Mo3VS8 (Pmm2) by vdW-DF2 => volume of the unit cell (Z = 1) 237.9 Å³
Ca2Zn2In intermetallic (Cmmm) by r²SCAN => unit cell volume (Z = 2) 240.6 Å³, volume per atom 24.06 Å³
WTe3O12 (P-1) by r²SCAN+rVV10 => conventional cell volume 184.2 Å³, number of atoms in the cell 16
rhenium ruthenium osmium boride ReRuOsB6 (P-3m1) by r²SCAN => cell volume V 161.6 Å³, number of atoms in the cell 18, volume per atom 8.980 Å³
F6 K1 N1 Rb2 (Fm-3m) by PBEsol => conventional cell volume (40 atoms) 630.1 Å³
Cd3Mg intermetallic (R-3m) by PBEsol => cell volume (hexagonal axes) 253.1 Å³, number of formula units Z 3
diamond-cubic Ge (Fd-3m) by SevenNet-l3i5 (machine-learned potential) => unit cell volume 190.1 Å³, number of atoms in the cell 8
c-Zr3N4 (I-43d) by r²SCAN+rVV10 => cell volume V (Z = 4) 308.3 Å³, volume per atom 11.01 Å³